formula & space group & theory & PBEsol+G0W0 quasiparticle lifetime of electrons 2 eV above the Fermi level [fs] & inelastic mean free path λ for electrons at 2 eV from one-shot GW with a PBEsol starting point [nm] & inelastic mean free path λ for electrons at 5 eV from one-shot GW with a PBEsol starting point [nm] & hole lifetime at 2 eV (G0W0 on PBEsol) [fs] & PBEsol+G₀W₀ inelastic mean free path (IMFP) of 2 eV holes [nm] & majority/minority spin ratio of the hot-electron mean free path at 2 eV from one-shot GW on top of PBEsol \\
\hline
Fe4Co8Ga3Si & R-3m & G₀W₀@PBEsol & 4.0 & 3.4 & 1.0 & 5.9 & 0.5 & 5.0 \\